Computed values

orthorhombic Al5CuPdSr (space group Imm2, no. 44) / DFT (r2SCAN) / NN Cu–Al separation 2.35 Å / NN Pd–Al separation 2.40 Å / NN Sr–Cu separation 3.23 Å
monoclinic Tl6Hg3Se2S (space group C2/m, no. 12) / r²SCAN+rVV10 / NN Tl–S separation 2.96 Å / NN Tl–Se separation 3.07 Å / NN Hg–Tl separation 3.18 Å
orthorhombic Nd2NCl3 (space group Pbcn, no. 60) / DFT (r2SCAN) / NN Nd–N separation 2.34 Å / NN Nd–Cl separation 2.84 Å
monoclinic BaBSe3 (space group C2/m, no. 12) / r²SCAN+rVV10 / NN B–Se separation 1.90 Å / NN Ba–Se separation 3.23 Å
tetragonal RhMgAs (space group P4/nmm, no. 129) / DFT (r2SCAN) / NN Rh–As separation 2.55 Å / NN Mg–As separation 2.67 Å
KPdNp2S4 (space group Cmcm) / DFT (r2SCAN) / NN Pd–S separation 2.43 Å / NN Np–S separation 2.71 Å / NN K–S separation 3.13 Å
hexagonal AlSc3 (space group P63/mmc, no. 194) / DFT (r2SCAN) / Sc–Sc nearest-neighbor distance 3.06 Å / NN Sc–Al separation 3.10 Å
La6C2NF3 (space group C2/m) / DFT (r2SCAN) / NN La–N separation 2.57 Å / NN La–C separation 2.60 Å / NN La–F separation 2.72 Å
monoclinic TiLiBr4 (space group P2/m, no. 10) / r²SCAN+U+rVV10 / NN Ti–Br separation 2.53 Å / NN Li–Br separation 2.67 Å
orthorhombic SnRhLa3 (space group Amm2, no. 38) / DFT (r2SCAN) / Rh–Rh nearest-neighbor distance 2.63 Å / NN La–Rh separation 2.66 Å / NN La–Sn separation 3.28 Å
tetragonal Fe4MnZr5 (space group P4/mmm, no. 123) / DFT (r2SCAN) / NN Zr–Fe separation 2.72 Å / NN Zr–Mn separation 2.92 Å
monoclinic C9H4Ag2N2O3 (space group C2/c, no. 15) / r²SCAN+rVV10 / NN C–H separation 1.08 Å / NN C–N separation 1.16 Å / NN O–N separation 1.23 Å / C–C nearest-neighbor distance 1.24 Å / NN Ag–C separation 2.11 Å
monoclinic CuAg3Li3F8 (space group C2/m, no. 12) / r²SCAN+U / NN Cu–F separation 1.88 Å / NN Li–F separation 2.01 Å / NN Ag–F separation 2.28 Å
orthorhombic Ni2ScSiH (space group Cmcm, no. 63) / DFT (r2SCAN) / NN Ni–H separation 1.61 Å / NN Ni–Si separation 2.28 Å / NN Sc–H separation 2.50 Å
monoclinic PuK2O3 (space group C2/m, no. 12) / DFT (r2SCAN) / NN Pu–O separation 2.27 Å / NN K–O separation 2.60 Å
triclinic C7H9N2O4P (space group P-1, no. 2) / r²SCAN+rVV10 / NN H–O separation 0.99 Å / NN H–N separation 1.04 Å / NN C–H separation 1.08 Å / NN C–N separation 1.15 Å / C–C nearest-neighbor distance 1.38 Å / NN P–O separation 1.51 Å
TaNb4 (space group I4/m) / DFT (r2SCAN) / Nb–Nb nearest-neighbor distance 2.83 Å / NN Ta–Nb separation 2.88 Å
rhombohedral MgSrTe2 (space group R-3m, no. 166) / r²SCAN+rVV10 / NN Mg–Te separation 3.02 Å / NN Sr–Te separation 3.29 Å
Bi4V2O11 (space group Cm) / DFT (r2SCAN) / NN V–O separation 1.64 Å / NN Bi–O separation 2.19 Å
hexagonal Ce4LiOS6 (space group P63mc, no. 186) / DFT (r2SCAN) / NN Ce–O separation 2.35 Å / NN Li–S separation 2.47 Å / NN Ce–S separation 2.80 Å
monoclinic PaSr2Cs3Se6 (space group C2/m, no. 12) / r²SCAN+rVV10 / NN Pa–Se separation 2.80 Å / NN Sr–Se separation 3.11 Å / NN Cs–Se separation 3.54 Å
orthorhombic Hg2MgS3 (space group Cmc21, no. 36) / r²SCAN+rVV10 / NN Mg–S separation 2.44 Å / NN Hg–S separation 2.55 Å
orthorhombic In4AuCa (space group Cmcm, no. 63) / DFT (r2SCAN) / NN Au–In separation 2.80 Å / In–In nearest-neighbor distance 3.02 Å / NN Ca–In separation 3.18 Å
C11H10O5 (space group P21) / r²SCAN+rVV10 / NN H–O separation 0.99 Å / NN C–H separation 1.08 Å / NN C–O separation 1.22 Å / C–C nearest-neighbor distance 1.37 Å
KSrAsCl6 (space group P312) / r²SCAN+rVV10 / NN As–Cl separation 2.51 Å / NN Sr–Cl separation 2.87 Å / NN K–Cl separation 3.10 Å
rhombohedral Zr3Sc5N8 (space group R-3m, no. 166) / DFT (r2SCAN) / NN Sc–N separation 2.26 Å / NN Zr–N separation 2.26 Å
orthorhombic Ga4Rh5V (space group Cmmm, no. 65) / DFT (r2SCAN) / NN Rh–Ga separation 2.55 Å / NN V–Rh separation 2.66 Å
Sr5Pu3O12 (space group Amm2) / r²SCAN+U / NN Pu–O separation 2.02 Å / NN Sr–O separation 2.40 Å
hexagonal Bi3ZnTi5 (space group P63/mcm, no. 193) / DFT (r2SCAN) / NN Ti–Zn separation 2.63 Å / Ti–Ti nearest-neighbor distance 2.81 Å / NN Ti–Bi separation 2.85 Å
monoclinic TaSrRbO4 (space group P21/m, no. 11) / DFT (r2SCAN) / NN Ta–O separation 1.83 Å / NN Sr–O separation 2.46 Å / NN Rb–O separation 2.77 Å
TiTaSn (space group I4/mmm) / DFT (r2SCAN) / NN Ti–Sn separation 2.81 Å / Ta–Ta nearest-neighbor distance 2.82 Å
Au7P10I (space group P-31m) / DFT (r2SCAN) / P–P nearest-neighbor distance 2.22 Å / NN Au–P separation 2.32 Å / NN Au–I separation 3.10 Å